Computed values

## Ru2Si on BeTe(110)
r²SCAN results
interface energy: 0.881 J/m²

## film of TiB₂ on AlN(000-1)
r²SCAN results
interface energy: 2.50 J/m²

## film of ScSb on Si(100)
r²SCAN results
interface energy: 0.95 J/m²

## film of Lu₃Si₅ on N-terminated diamond(111)
r²SCAN results
interface energy: 3.24 J/m²

## film of Au₂Ga on ZnO(000-1)
r²SCAN results
interface energy: 0.57 J/m²

## HfSi on Si(001), with segregated W
r²SCAN results
interface energy: 1.66 J/m²

## film of Mo on β-Ga₂O₃(-201)
r²SCAN results
interface energy: 0.55 J/m²

## YB12 on CdZnTe2(001)
r²SCAN results
interface energy: 1.59 J/m²

## film of TiIr on Ge(111)
r²SCAN results
interface energy: 0.68 J/m²

## film of Al on InAlAs₂(110)
r²SCAN results
interface energy: 0.93 J/m²

## film of VP on AlN(0001)
r²SCAN results
interface energy: 2.08 J/m²

## film of TaPd₂ on 3C-SiC(110)
r²SCAN results
interface energy: 1.63 J/m²